Calculations on ZnV$_{4}$P$_{6}$O$_{24}$ (P$\bar{1}$, no. 2) with r2SCAN+U yield a formation energy of -2.41 eV per atom.

With DFT-r2SCAN, we obtain for Al$_{4}$Ni$_{5}$Zr (P4/mmm, no. 123) a formation energy of -0.60 eV per atom.

Calculations on Cu$_{6}$Tl$_{2}$SeS$_{3}$ (Cm, no. 8) with DFT-PBEsol yield a formation energy of -0.22 eV per atom.

Calculations on C$_{5}$H$_{5}$Br$_{2}$N$_{3}$ (Pbcn, no. 60) with r2SCAN+rVV10 yield a formation energy of -0.08 eV per atom.

With DFT-r2SCAN, we obtain for Pb2Sn2MgCdS6 (C2) a formation energy of -0.72 eV per atom.

When MgSiO3 (α1) is measured, the formation enthalpy is -1548.9 kJ/mol, or -3.2107 eV/atom (298 K). Calculations on high-temperature clinoenstatite (MgSiO$_{3}$) with DFT-r2SCAN yield a formation energy of -3.06 eV per atom.

Calculations on Hf$_{2}$S$_{2}$TeSe (Pmc2$_{1}$, no. 26) with MACE-MPA-0 (machine-learned potential) (remark: doubtful: it includes the strain energy of another functional's geometry) yield a formation energy of -1.33 eV per atom.

With MACE-MPA-0 (machine-learned potential), we obtain for Tl$_{2}$Cu$_{2}$STe$_{3}$ (C2, no. 5) a formation energy of -0.18 eV per atom.

With WC, we obtain for Cd$_{6}$Pb$_{2}$Se$_{4}$TeS$_{3}$ (Fmm2, no. 42) (remark: doubtful: it includes the strain energy of another functional's geometry) a formation energy of -0.47 eV per atom.

Calculations on Be$_{3}$SiSb$_{2}$Te$_{2}$ (P$\bar{4}$m2, no. 115) with r2SCAN+rVV10 yield a formation energy of -0.20 eV per atom.

Calculations on HgBr$_{2}$·H$_{2}$O (Cmc2$_{1}$, no. 36) with r2SCAN+rVV10 yield a formation energy of -0.72 eV per atom.

Measurements on CoCl2 (R-3m) find a formation enthalpy of -77.8 kcal/mol (298 K). Calculations on CdCl2-type CoCl$_{2}$ (R$\bar{3}$m, no. 166) with revPBE (remark: it relaxed far from the starting structure) yield a formation energy of -0.56 eV per atom.

With DFT-PBEsol, we obtain for AgLiCs$_{2}$Br$_{2}$Cl$_{2}$ (Pmm2, no. 25) a formation energy of -1.54 eV per atom.

Calculations on SiGe9 (I-4m2) with DFT-PBEsol yield a formation energy of 0.01 eV per atom.

With r2SCAN+rVV10, we obtain for RaCO$_{3}$ (Pmmn, no. 59) a formation energy of -2.41 eV per atom.

With DFT-r2SCAN, we obtain for Al$_{3}$Co$_{4}$Mn (Pmmm, no. 47) a formation energy of -0.43 eV per atom.

With r2SCAN+U+rVV10, we obtain for WV$_{2}$O$_{7}$ (P$\bar{1}$, no. 2) a formation energy of -2.31 eV per atom.

Calculations on HgCs$_{2}$Te$_{2}$ (Ibam, no. 72) with DFT (LDA) (remark: doubtful: it includes the strain energy of another functional's geometry) yield a formation energy of -0.80 eV per atom.

Calculations on ZnSn$_{5}$Se$_{5}$Te (Pmm2, no. 25) with DFT-r2SCAN yield a formation energy of -0.37 eV per atom.

Calculations on AuAgSr$_{2}$PSb (Cm, no. 8) with MS-B86bl (remark: doubtful: it includes the strain energy of another functional's geometry) yield a formation energy of -0.82 eV per atom.

With LAK, we obtain for SnAl$_{2}$MgO$_{6}$ (P$\bar{3}$m1, no. 164) (remark: doubtful: it includes the strain energy of another functional's geometry) a formation energy of -2.71 eV per atom.

With DFT-r2SCAN, we obtain for Sc$_{4}$Sb$_{2}$PSe (P4/mmm, no. 123) a formation energy of -1.40 eV per atom.

Calculations on Ni$_{2}$Ti (Fd$\bar{3}$m, no. 227) with RPA@r2SCAN yield a formation energy of -0.31 eV per atom.

With r2SCAN+rVV10, we obtain for Cu$_{2}$BaSiSe$_{4}$ (I222, no. 23) a formation energy of -0.87 eV per atom.